Sr2CoGaAsO3 [P4/nmm]
functional: r²SCAN
ρ: 5.94 g cm⁻³
cohesive energy: 4.87 eV/atom
total density of states (TDOS) at E_F: 0.192 per eV per atom

Sc8Ru2ZnHg [I4/mmm]
functional: PBEsol
ρ: 5.694 g cm⁻³
⟨d_NN⟩: 2.834 Å
a: 4.515 Å
lattice parameter c: 23.69 Å
average nearest-neighbor distance at the 8-coordinate Hg site: 2.947 Å

Hf6CrMn3Ga2N2 [Imma]
functional: r²SCAN
ρ: 11.23 g cm⁻³
decomposition energy (negative if stable): 13 meV/atom
cohesive energy: 5.57 eV/atom
total density of states (TDOS) at E_F: 0.48 per eV per atom

Mg2P2Se6 [R-3]
functional: vdW-DF-cx
ρ: 4.12 g cm⁻³
decomposition energy (negative if stable): -67 meV/atom

Al2SnTe4 [I4]
functional: r²SCAN
ρ: 4.87 g cm⁻³
decomposition energy (negative if stable): 44 meV/atom
cohesive energy: 3.23 eV/atom

W2Mo2Mn [P4/nmm]
functional: r²SCAN
ρ: 13.08 g cm⁻³
decomposition energy (negative if stable): 11 meV/atom
total density of states (TDOS) at E_F: 0.52 per eV per atom

NbMo2C2 [R-3m]
functional: r²SCAN
ρ: 8.548 g cm⁻³
⟨d_NN⟩: 2.133 Å
a: 3.064 Å
lattice parameter c: 22.13 Å
average nearest-neighbor distance at the 3-coordinate Mo site: 2.109 Å

Pd2InSe3 [P-3m1]
functional: r²SCAN
ρ: 7.38 g cm⁻³
decomposition energy (negative if stable): 54 meV/atom
cohesive energy: 3.49 eV/atom
total density of states (TDOS) at E_F: 0.39 per eV per atom

Mg2SiB2 [P-6m2]
functional: r²SCAN
ρ: 2.55 g cm⁻³
decomposition energy (negative if stable): 140 meV/atom
cohesive energy: 4.13 eV/atom
total density of states (TDOS) at E_F: 0.20 per eV per atom

Ca2MgFeO6 [C2/m]
functional: r²SCAN+U
ρ: 3.92 g cm⁻³

HfSnN2 [R-3m]
functional: r²SCAN+rVV10
ρ: 9.73 g cm⁻³
decomposition energy (negative if stable): 375 meV/atom
cohesive energy: 5.70 eV/atom

Li2MgSnSe4 [Pc]
functional: r²SCAN+rVV10
ρ: 3.85 g cm⁻³
decomposition energy (negative if stable): -10 meV/atom
cohesive energy: 3.51 eV/atom
experiment: Li2MgSnSe4 (orthorhombic): density = 3.867 g/cm³ (calculated from X-ray cell)

Na2LuMoO4(PO4) [Ibca]
functional: r²SCAN
ρ: 4.35 g cm⁻³

Hf3NbCN3 [Amm2]
functional: r²SCAN
ρ: 12.20 g cm⁻³
⟨d_NN⟩: 2.232 Å
a: 3.199 Å
cell length b: 6.410 Å
lattice parameter c: 9.060 Å
average nearest-neighbor distance at the 6-coordinate Hf site: 2.258 Å

SbBrCl6 [C2/m]
functional: optB86b-vdW
ρ: 2.92 g cm⁻³
decomposition energy (negative if stable): 27 meV/atom

non-crystalline La44Ca30Ti26
functional: r²SCAN
remark: a learned potential made the glass; the alloy has partly unmixed
mass density: 4.22 g cm⁻³

non-crystalline Fe42Co34B24
functional: r²SCAN
remark: a learned potential made the glass
mass density: 7.70 g cm⁻³

Zn4SeS3 [P-43m]
functional: r²SCAN+rVV10
ρ: 4.51 g cm⁻³
decomposition energy (negative if stable): 8 meV/atom
cohesive energy: 3.26 eV/atom

Ge14Si6Te61Se19 glass
functional: r²SCAN+rVV10
remark: a learned potential made the glass
mass density: 5.062 g cm⁻³
E: 18.234 GPa
⟨CN⟩: 2.510
average bond length d_avg: 2.613 Å
formation energy per atom: -0.021 eV/atom

Ti5Pd [Cmmm]
functional: r²SCAN+rVV10
ρ: 5.82 g cm⁻³
decomposition energy (negative if stable): 50 meV/atom
cohesive energy: 5.02 eV/atom
total density of states (TDOS) at E_F: 0.93 per eV per atom

Ca3GeO5 [P-43m], -1% isotropic strain within the (001) plane
functional: HSE06
ρ: 3.507 g cm⁻³
⟨d_NN⟩: 2.037 Å
minimum distance from O to its nearest neighbors: 1.738 Å
maximum first-shell bond length around oxygen: 2.640 Å
out-of-plane strain ε_⊥ for the (001) orientation: 1.414 %
experiment: unstrained Ca3GeO5 (triclinic, P-1): density = 3.55 g/cm³

Nb4O9(O2) [P1]
functional: r²SCAN
ρ: 4.61 g cm⁻³
decomposition energy (negative if stable): 93 meV/atom
cohesive energy: 6.40 eV/atom

Cu2O [Pn-3m], +3% isotropic strain within the (110) plane
functional: r²SCAN
ρ: 6.182 g cm⁻³
⟨d_NN⟩: 1.844 Å
minimum distance from O to its nearest neighbors: 1.841 Å
maximum first-shell bond length around oxygen: 1.850 Å
out-of-plane strain ε_⊥ for the (110) orientation: -5.338 %
experiment: unstrained Cu2O (cubic, Pn-3m): density = 6 g/cm³

Pt3Rh2Se10 [C2/m]
functional: r²SCAN+rVV10
ρ: 8.74 g cm⁻³
decomposition energy (negative if stable): 11 meV/atom
cohesive energy: 4.27 eV/atom
total density of states (TDOS) at E_F: 0.23 per eV per atom

SrCa(O2)2 [C2]
functional: r²SCAN
ρ: 3.84 g cm⁻³
decomposition energy (negative if stable): 17 meV/atom

CuSnSeF [P4/nmm]
functional: r²SCAN
ρ: 6.58 g cm⁻³

TiSn2S4Se2 [C2/m]
functional: r²SCAN+rVV10
ρ: 4.561 g cm⁻³
⟨d_NN⟩: 2.535 Å
a: 19.14 Å
cell length b: 3.629 Å
lattice parameter c: 5.993 Å
conventional unit-cell parameter β: 91.68 °

Cu2AgIn3 [R-3m]
functional: r²SCAN
ρ: 8.55 g cm⁻³
decomposition energy (negative if stable): 180 meV/atom
cohesive energy: 2.86 eV/atom
total density of states (TDOS) at E_F: 0.33 per eV per atom

Na3MgTaO5 [P-1]
functional: r²SCAN+rVV10
ρ: 5.28 g cm⁻³
decomposition energy (negative if stable): 22 meV/atom
cohesive energy: 5.41 eV/atom

Nb2CSe2 [R-3m]
functional: r²SCAN+D3(BJ)
ρ: 6.825 g cm⁻³
⟨d_NN⟩: 2.391 Å
a: 3.319 Å
lattice parameter c: 27.22 Å
average nearest-neighbor distance at the 3-coordinate Se site: 2.617 Å

Y3GeSe2 [Immm]
functional: r²SCAN+rVV10
ρ: 5.65 g cm⁻³
decomposition energy (negative if stable): -8 meV/atom
cohesive energy: 5.59 eV/atom
total density of states (TDOS) at E_F: 0.27 per eV per atom

wolframite-type GaNbO4
functional: r²SCAN
ρ: 5.915 g cm⁻³
⟨d_NN⟩: 1.917 Å
a: 4.612 Å
cell length b: 5.575 Å
lattice parameter c: 4.950 Å
conventional unit-cell parameter β: 90.89 °